Formula  Symmetry  Theory  Remark  Result
Nb3Ni2Si  Fd-3m  r2SCAN meta-GGA  -  volume of the conventional unit cell (Z = 16) 1387 Å³
NbPdP8  P-1  r2SCAN meta-GGA  -  volume of the conventional unit cell 194.0 Å³; number of formula units Z 1
YRu2AsSi  I4mm  r2SCAN meta-GGA  -  volume of the conventional unit cell (Z = 2) 168.9 Å³; volume per atom 16.89 Å³
Li5Ru2Al4  R-3m  DFT (PBE)  -  volume of the conventional unit cell (hexagonal axes) 478.8 Å³; number of formula units Z 3; volume per atom 14.51 Å³
Ir2TeI4  Cm  r2SCAN+D3  -  volume of the conventional unit cell (Z = 4) 866.9 Å³
VPt  Pm-3m  GAM  -  volume of the conventional unit cell 31.17 Å³; number of atoms in the cell 2
MoCoPd3P5  Pbca  r2SCAN+rVV10  -  volume of the conventional unit cell (80 atoms) 1163 Å³
ordered CaS0.75Se0.25  Pm-3m  r2SCAN meta-GGA  -  volume of the conventional unit cell (8 atoms) 191.0 Å³
Cs4PdBr2  I-42d  r2SCAN+rVV10  -  volume of the conventional unit cell (Z = 4) 1182 Å³; volume per atom 42.22 Å³
SrMg2Cu  Cmcm  PET-OMat-S (machine-learned potential)  -  volume of the conventional unit cell (16 atoms) 406.6 Å³
Sc5HfN5  C2/m  r2SCAN meta-GGA  -  volume of the conventional unit cell 275.4 Å³; number of formula units Z 2; volume per atom 12.52 Å³
Ta2WTe6  C2/m  r2SCAN+rVV10  -  volume of the conventional unit cell (18 atoms) 477.2 Å³
Fe2OCl4  Pmmn  r2SCAN meta-GGA  -  volume of the conventional unit cell 348.6 Å³; number of formula units Z 2; volume per atom 24.90 Å³
ScSbNi2O6  R3  PET-OMat-S (machine-learned potential)  not the ground state  volume of the conventional unit cell (hexagonal axes, Z = 3) 335.6 Å³
TaWS2Se2  P-6m2  PBE+D3(BJ)  -  volume of the conventional unit cell (Z = 1) 115.9 Å³; volume per atom 19.32 Å³
LuTaS4  P2/m  BEEF-vdW  -  volume of the conventional unit cell 146.3 Å³; number of formula units Z 1; volume per atom 24.38 Å³